Computed values

| Crystal | Symmetry | Case | Functional | Remark | Result | experiment |
|---|---|---|---|---|---|---|
| Rh4IrGe3 | Pbam | - | a learned potential, quasi-harmonic to first order, on a structure that the potential relaxed and DFT didn't | - | average linear thermal expansion coefficient at 300 K (machine-learning potential) 8.5 ×10⁻⁶ K⁻¹; linear thermal expansivity α averaged over 300–1000 K with a machine-learned force field 8.8 ×10⁻⁶ K⁻¹; Grüneisen γ (300 K, ML potential) 1.86; αV KT (300 K, ML potential) 5.20 MPa/K; axial thermal expansivity along a at T = 300 K using a machine-learned force field 12.2 ×10⁻⁶ K⁻¹; b-axis CTE at 300 K (ML potential) -3.7 ×10⁻⁶ K⁻¹ | - |
| rock-salt MgS | Fm-3m | at 5 GPa | PET-OMAD-S (machine-learned potential) | - | bulk modulus B0 107 GPa | MgS (Fm-3m) at ambient pressure: bulk modulus 78.9 GPa |
| A15 V₃Si | Pm-3n | cell parameters taken from V₃Ge | MS2 | - | average DOS within approximately ±0.2 eV of the Fermi level 1.465 states/eV per atom | - |
| Ba₄InSn₃ | Pmm2 | - | r2SCAN meta-GGA | - | V/N 40.5 A^3/atom | - |
| RbN₃ | P4/mmm | at p = 4 GPa | DFT (PBEsol) | - | electron band mass 0.58 mₑ | - |
| Mg₆RhAl₂ | P-62m | - | r2SCAN meta-GGA | - | fraction of incident solar radiation absorbed by a flat surface 25 %; quasi-static Q_LSPR (−ε1/ε2) at 532 nm 0.74; optical reflectance for 532 nm light 70 %; T_vis (daylight, 10 nm thick film) 18 % | - |
| ordered Sn₀.₅Ge₀.₅S | Pmc2₁ | - | HSE06 hybrid DFT | - | computed energy band gap 1.35 eV | - |
| GaSb, doped with 10^19.65 cm⁻³ Ge, grown at 650 °C with anion share 0 | - | - | Our DFT code (r2SCAN) | in holes, at the solubility limit | base-10 logarithm of the doping limit per cm³ 20.69 | - |
| B(iPr)(SMe)2, 250 °C | - | - | PySCF (B3LYP, small basis) | - | surface reaction energy on oxide -0.52 eV; log₁₀(selectivity for oxide) 0.91 | - |
| delta-TiH₂ | - | - | DFT (PBE) | - | average DOS within approximately ±0.2 eV of the Fermi level 0.565 states/eV per atom; mean magnitude of the group velocity on the Fermi surface 1.935 10⁵ m/s; orientationally averaged unscreened plasma frequency 2.954 eV; product of resistivity and electron mean free path, averaged over directions 10.61 10⁻¹⁶ Ω m² | - |
| Pb₇Ge₂Te₁₀ | R-3m | (0001)-oriented surface | r2SCAN meta-GGA | - | work function 5.60 eV | - |
| Mg₃ZrN₃F | Pm-3m | - | r2SCAN meta-GGA | - | V/N 10.9 A^3/atom | - |